Simulation summary

ScGaO3 (Pmn2_1) by TPSS → calculated smallest direct gap 3.154 eV
Co3Ir5 (Cmmm), Mössbauer hyperfine parameters of 193Ir by r²SCAN → mean isomer shift against Ir metal 0.52 mm/s
Zr2Mn3Ge (C2/m) by r²SCAN → electrons per atom (filled shells, Zr 4d) 3.2, band centre from the Fermi level (filled shells, Zr 4d) -1.75 eV, electrons per atom (filled shells, Mn 3d) 5.6, band centre from the Fermi level (filled shells, Mn 3d) -2.77 eV, electrons per atom (filled shells, Ge 4s) 1.4, band centre from the Fermi level (filled shells, Ge 4s) -9.39 eV
VGaAl (Cmmm) by r²SCAN → resistivity times mean free path along worst axis 87.9 ×10⁻¹⁶ Ω m²
Os4PoTe7 (R3) by HSE06 → calculated band gap 0.4 eV
Na2PtSe2 (Cmc2_1), F at the Se position (FSe), on the 4a site, fractional coordinates 0, 0.05, 0.26 by r²SCAN with HSE06 band edges → transition level above valence band (+1/0) 0.70 eV, transition level below conduction band (+1/0) 1.12 eV, transition level above valence band (0/-1) 0.78 eV, transition level below conduction band (0/-1) 1.04 eV
Ba2PtH6 (Cmce), T/K = 300 by r²SCAN → frequency below which heat is carried in 100 nm grains (50%) 53 cm-1, frequency below which heat is carried in 100 nm grains (90%) 96 cm-1
Cu2ZrSi (Cmcm) by r²SCAN → mean Bader basin volume (Cu) 14.0 Å³, mean Bader basin volume (Zr) 13.9 Å³, mean Bader basin volume (Si) 16.2 Å³
C12H14CoN4O5Se2 (P-1) by r²SCAN+rVV10 → energy above hull 312 meV/atom, cohesive energy 4.67 eV/atom, density 2.10 g/cm³
Ba2DyBiO6 (Fm-3m), CB electrons by HSE06 → Seebeck coefficient at 600 K (doping 1e+18 per cm³) -563 μV/K, Seebeck coefficient at 600 K (doping 1e+19 per cm³) -369 μV/K, Seebeck coefficient at 600 K (doping 1e+20 per cm³) -196 μV/K, Seebeck coefficient at 600 K (doping 1e+21 per cm³) -66 μV/K
BiOS (I4/mmm) by r²SCAN with spin–orbit coupling → valence spin splitting 0.00 meV, valence spin splitting coefficient α 0.00 eV Å, conduction spin splitting 0.00 meV, conduction spin splitting coefficient α 0.00 eV Å
MnCrO4 (manganese(II) chromate) (Cmcm) by r²SCAN+U → rms displacement at 298 K (O, a) 0.100 Å, rms displacement at 298 K (O, b) 0.103 Å, rms displacement at 298 K (O, c) 0.101 Å